{"compound": "AlInBP3", "space_group": "Pmn21", "method": "DFT-PBEsol", "cell volume V (Z = 2) [Å³]": 221.0}
{"compound": "LuOBr", "space_group": "Pmmn", "method": "r²SCAN+rVV10", "volume of the unit cell [Å³]": 135.8, "number of atoms in the cell": 6}
{"compound": "Ga2S3", "space_group": "P21/c", "method": "r²SCAN+D4", "cell volume [Å³]": 458.0, "number of formula units Z": 4}
{"compound": "L10 AuCu", "space_group": "P4/mmm", "method": "PET-OMat-S (machine-learned potential)", "conventional cell volume [Å³]": 29.77, "number of formula units Z": 1}
{"compound": "Ca2GeSiN4", "space_group": "I-4", "method": "DFT-r2SCAN", "unit cell volume [Å³]": 201.4, "number of atoms in the cell": 16}
{"compound": "MoWS3Se", "space_group": "Cm", "method": "r²SCAN+D3(BJ)", "cell volume V [Å³]": 222.9, "number of formula units Z": 2}
{"compound": "W5B21", "space_group": "P63/m", "method": "vdW-DF3-opt2", "cell volume V [Å³]": 443.0, "number of atoms in the cell": 52}
{"compound": "Co9Se8", "space_group": "P1", "method": "DFT-r2SCAN", "cell volume [Å³]": 325.9, "number of formula units Z": 1, "volume per atom [Å³]": 19.17}
{"compound": "Cd5BeS4Te2", "space_group": "P3m1", "method": "MACE-MPA-0 (machine-learned potential)", "cell volume V [Å³]": 327.9, "number of formula units Z": 1, "volume per atom [Å³]": 27.33}
{"compound": "Ga4InTe7", "space_group": "Pmn21", "method": "r²SCAN+rVV10", "unit cell volume (Z = 2) [Å³]": 799.0, "volume per atom [Å³]": 33.29}
{"compound": "VMgLiO4", "space_group": "Cmcm", "method": "r²SCAN+rVV10", "unit cell volume (Z = 4) [Å³]": 296.5}
{"compound": "gamma-Y2Si2O7", "method": "PET-OMAD-S (machine-learned potential)", "cell volume (Z = 2) [Å³]": 282.1}
{"compound": "Sc2TaNbO8", "space_group": "P1", "method": "DFT-PBEsol", "unit cell volume [Å³]": 279.7, "number of formula units Z": 2, "volume per atom [Å³]": 11.65}
{"compound": "MgCd5STe5", "space_group": "P3m1", "method": "DFT-r2SCAN", "volume of the unit cell (12 atoms) [Å³]": 399.5, "volume per atom [Å³]": 33.29}
{"compound": "antiperovskite InNd3C", "method": "DFT-r2SCAN", "conventional cell volume [Å³]": 135.2, "number of formula units Z": 1}
{"compound": "Li6PO5Br", "space_group": "F-43m", "method": "SevenNet-0 (machine-learned potential)", "unit-cell volume (52 atoms) [Å³]": 592.3}